| Crystal | Space group | Case | Method | Remark | Result |
|---|---|---|---|---|---|
| YInTeO6 | P-31c | electrons | HSE06 + SOC | - | highest power factor over relaxation time (300 K) 2.6 ×10¹⁰ W/(m K² s); highest power factor over relaxation time (600 K) 7.1 ×10¹⁰ W/(m K² s); highest power factor over relaxation time (900 K) 13 ×10¹⁰ W/(m K² s) |
| tetragonal Y2Pd4CuP3 | #115 | - | r2SCAN | - | absorption of a small sphere in water (400 to 700 nm) 19 μm²/μm³; absorption of a small sphere in water (700 to 1350 nm) 7.6 μm²/μm³ |
| Zn4BeS5 | I-4m2 | S on Zn's site, site 4e at 0 0 0.41 | HSE06 | - | transition level above valence band (-1/-2) 1.98 eV; transition level below conduction band (-1/-2) 1.78 eV |
| orthorhombic Sc2SeS2 | #71 | selenium vacancy (V(Se)), in the growth environment that most promotes this defect | r2SCAN with HSE06 band edges | further charges may be stable | formation energy with Fermi level in mid gap 1.26 eV |
| Sr2MgPBi | P4/mmm | - | r2SCAN | - | density of states within about 0.2 eV of the Fermi level 0.069 states/eV per atom |
| tetragonal TaV2PtN | #123 | - | r2SCAN | - | absorption of a small sphere in water (400 to 700 nm) 12 μm²/μm³; absorption of a small sphere in water (700 to 1350 nm) 4.2 μm²/μm³ |
| YFe | Cmcm | - | r2SCAN | - | shear modulus 33 GPa; Young's modulus 83 GPa |
| LiTl2MoCl6 | R-3m | - | HSE06 | - | calculated band gap 3.40 eV |
| orthorhombic Sn2IF3 | #63 | - | r2SCAN | has imaginary modes | electronic permittivity 4.57; refractive index 2.14; birefringence 0.240; reflectance below the gap 0.132; electronic polarisability 17.9 Å³ per formula unit; highest polar longitudinal frequency 420 cm-1 |
| CaScNi2As2 | P-3m1 | - | PBEsol+DMFT | - | largest lasting moment of a d shell in the paramagnet 0.079 μB; largest instantaneous moment of a d shell 0.944 μB; mass enhancement of the quasiparticles 1.276 |
| NaAlSnPbO6 | R3 | - | HSE06 | - | formation energy -1.75 eV per atom |
| Ni6AlSn | Fm-3m | - | r2SCAN | - | volume 11.8 Å³ per atom |